Calculated properties

At the hybrid DFT (HSE06) level, rhombohedral BaH12Sn2Sr (R-3m) shows a theoretical band gap of 1.97 eV.
According to r²SCAN+rVV10, monoclinic AsF10H2Tl (P21/c) has a shear modulus of 9.3 GPa, a Young's modulus of 24.8 GPa, a Poisson ratio of 0.34, a density of 4.74 g/cm³, a hydrostatic bulk modulus of 24.2 GPa and a universal anisotropy index of 7.0.
According to DFT (r2SCAN), LaPd6Au5 (Immm) has a mean Bader basin volume (La) of 17.5 Å³, a mean Bader basin volume (Pd) of 16.2 Å³ and a mean Bader basin volume (Au) of 18.5 Å³.
According to DFT (r2SCAN), tetragonal InIrRhZr (I-4m2) has a field gradient Vzz (Zr) of -0.90 ×10²¹ V/m², a field gradient's asymmetry (Zr) of 0.00, a quadrupole coupling size (Zr) of 3.82 MHz, a highest NQR line (Zr) of 1.14 MHz and a field gradient's asymmetry (Rh) of 0.00.
At the r²SCAN+rVV10 level, a film of hafnium oxide (011) (Pbca) on hexagonal tungsten mononitride (0001) (remark: this method missed its lab check) shows a static permittivity of the film along the normal of 20.0.
At the evGW0@PBEsol level, YSc3AlN5 (Imm2) shows a theoretical band gap of 1.21 eV.
At the r²SCAN+D4 level, triclinic CuHgInS3 (P1) shows a theoretical band gap of 0.00 eV.
At the optPBE-vdW level, CaPtMnSi2 (I-4m2) shows a density of states within about 0.2 eV of the Fermi level of 0.781 states/eV per atom, a spin polarisation near the Fermi level of -45.15 % and a largest spin moment on one atom of 1.781 μB.
According to hybrid DFT (HSE06), Sc8CuRuRh2 (I4/mmm) has a density of states within about 0.4 eV of the Fermi level of 0.676 states/eV per atom.
According to r²SCAN with HSE06 band edges, Sr_i in orthorhombic strontium scandate (SrSc2O4) (Pnma) (remark: further charges may be stable) has a unpaired electrons (charge +2) of 0.00, a unpaired electrons (charge +1) of 1 and a unpaired electrons (charge 0) of 0.00.
According to r²SCAN+rVV10, 6H SiC(0001)A on F-43m BP(111)B has a work of separation of 5.60 J/m², a shortest distance across of 1.83 Å and an interface dipole of -1.12 eV.
At the hybrid DFT (HSE06) level, cubic AlSc3 (Pm-3m) shows a formation energy of -0.26 eV per atom.
At the DFT (r2SCAN) level, tetragonal Ga3La2SnZn4 (P-4m2) shows a reflectance (450 nm) of 58 %, a reflectance (550 nm) of 58 %, a reflectance (633 nm) of 59 % and a reflectance (650 nm) of 59 %.
According to r²SCAN+U, CoP2O6 (C2/c) has a mean phonon frequency (Co) of 210 cm-1, a mean phonon frequency (P) of 638 cm-1 and a mean phonon frequency (O) of 539 cm-1.
According to DFT (r2SCAN), Sc2ZrNiAu2Al3 (Amm2) has a permittivity at 633 nm (ε1) of -0.16 and a permittivity at 633 nm (ε2) of 20.
At the r²SCAN+rVV10 level, Fr2AgGaCl6 (Fm-3m) shows an energy above hull of 18 meV/atom, a density of 5.15 g/cm³ and a formation energy with spin-orbit coupling of -1.671 eV/atom.